PET-MAD-S 1.6 (machine-learned potential) predicts that V4GaGe (vanadium gallium germanide) (space group P4/mmm) has a bulk modulus B_0 of 164 GPa.